HSE06 gives HoScO3 (Pnma) (remark: 4f moments left out) a total spin moment per formula unit of 0.00 μB. r²SCAN gives orthorhombic B2C4CrTi2V3 (Amm2) a magnetic moment per formula unit of 0.00 μB.